First-principles data

Calculations on the point defect N_O in monoclinic Ca11Al14O32 (C2) (4c position, (x, y, z) = (0.15, 0.55, 0.44)) with HSE yield a (0/+) donor level above the valence band of 0.67 eV, a (0/+) donor level below the conduction band of 4.22 eV, a (-/0) acceptor level above the valence band of 2.47 eV and a (-/0) acceptor level below the conduction band of 2.43 eV.

With DD-RSH-CAM, we obtain for the point defect H_i in monoclinic ordered AgTe0.5S1.5 (Cc) (remark: further charges may be stable) a (-/+) transition level above the valence band of 1.64 eV and a (-/+) transition level below the conduction band of 0.94 eV.

With HSE, we obtain for F on Se's site in Zn3Se2S (Cc) (site 4a at 0.38 0.25 0.63) a (-/+) transition level above the valence band of 2.22 eV and a (-/+) transition level below the conduction band of 0.46 eV.

Calculations on the point defect H_i in orthorhombic barium hydroxide bromide (Pnma) with r2SCAN with HSE06 band edges yield a (-/+) transition level above the valence band of 4.16 eV and a (-/+) transition level below the conduction band of 1.59 eV.